Computed values

Formula, Symmetry, Functional, Elastic modulus c11 [GPa], Elastic modulus c12 [GPa], Elastic modulus c13 [GPa], Elastic modulus c33 [GPa], Elastic modulus c44 [GPa]
hexagonal Ca7Mg6Si14, No. 191, r2SCAN, 130, 45.5, 18.8, 88.9, 37.2